At the HSE06 hybrid DFT level, Ba8GaFe3Se4 [Cm] (remark: another spin order may be lower) shows a net moment of 6.76 μB/formula unit.

According to r2SCAN meta-GGA, orthorhombic ErPt [Pnma, orthorhombic] (remark: other calculations of this phase find no net moment) has a net moment of 2.91 μB/formula unit.

According to HSE06+D3, trigonal Pb<sub>2</sub>Bi<sub>2</sub>Te<sub>2</sub>Se<sub>3</sub> [P-3m1, trigonal] has a net moment of 0.00 μB/formula unit.

According to r²SCAN+rVV10, tetragonal SnBi [I-4m2, tetragonal] has a net moment of 0.00 μB/formula unit.

According to r²SCAN+rVV10, triclinic BiPtO<sub>4</sub> [P1, triclinic] has a net moment of 0.00 μB/formula unit.

At the r²SCAN+rVV10 level, tetragonal Ba<sub>2</sub>Fe<sub>2</sub>O<sub>5</sub> [I-42m, tetragonal] shows a net moment of 0.00 μB/formula unit.

According to DFT (PBE), CrWVO6 [P-421m] has a net moment of 4.99 μB/formula unit.

At the HSE06 hybrid DFT level, LiFeC2O6 [R-3] (remark: not the ground state) shows a net moment of 5.0 μB/formula unit.

At the r²SCAN+U level, orthorhombic Rb<sub>2</sub>NiFeO<sub>4</sub> [P222<sub>1</sub>, orthorhombic] shows a net moment of 0.00 μB/formula unit.

According to HSE06 hybrid DFT, hexagonal Ba<sub>3</sub>GaN<sub>3</sub> [P6<sub>3</sub>/m, hexagonal] has a net moment of 0.00 μB/formula unit.

At the HSE06 hybrid DFT level, trigonal KAgReBr<sub>6</sub> [P312, trigonal] (remark: another spin order may be lower) shows a net moment of 3.00 μB/formula unit.

According to DFT-LDA, Fe3IrSi4 [R3] (remark: other calculations of this phase find no net moment) has a net moment of 1.14 μB/formula unit.

According to r2SCAN meta-GGA, 1212-type TlSr<sub>2</sub>YCu<sub>2</sub>O<sub>7</sub> has a net moment of 0.00 μB/formula unit.

According to r²SCAN+rVV10, triclinic LiDy<sub>4</sub>MgHfTaO<sub>12</sub> [P-1, triclinic] (remark: 4f moments left out) has a net moment of 0.00 μB/formula unit.

According to DFT (PBEsol), Chevrel Mo<sub>3</sub>Se<sub>4</sub> has a net moment of 0.00 μB/formula unit.

According to DFT (PBE), orthorhombic Bi<sub>2</sub>TeO<sub>6</sub> [Cmce, orthorhombic] has a net moment of 0.00 μB/formula unit.

According to r2SCAN meta-GGA, monoclinic Ga<sub>4</sub>NbO<sub>8</sub> [C2/m, monoclinic] has a net moment of 0.00 μB/formula unit.

According to r2SCAN meta-GGA, BaMo6S8 [R-3] has a net moment of 1.91 μB/formula unit.

At the r2SCAN meta-GGA level, monoclinic Pt<sub>4</sub>PbP<sub>6</sub> [C2/c, monoclinic] shows a net moment of 0.00 μB/formula unit.

At the r2SCAN meta-GGA level, orthorhombic Mo<sub>3</sub>Au<sub>2</sub>Si<sub>6</sub> [Immm, orthorhombic] shows a net moment of 0.00 μB/formula unit.

At the HSE06 hybrid DFT level, orthorhombic Cu<sub>2</sub>BeSiTe<sub>4</sub> [Pmn2<sub>1</sub>, orthorhombic] shows a net moment of 0.00 μB/formula unit.

According to HSE06 hybrid DFT, Zr2VFe3 [R-3m] (remark: doubtful) has a net moment of 4.49 μB/formula unit.

At the PBEsol+SOC level, tetragonal CoPt<sub>6</sub>Sn [P4/mmm, tetragonal] (remark: another spin order may be lower) shows a net moment of 3.29 μB/formula unit.

At the r²SCAN+U level, monoclinic CsCoO<sub>2</sub> [Cc, monoclinic] shows a net moment of 0.00 μB/formula unit.